LuBiC₃N₆ [#146], -1% biaxial strain in the (0001) plane by HLE16 => calculated bandgap 3.42 eV
BaGd2S4 [Pnma] by HSE06 => calculated bandgap 2.66 eV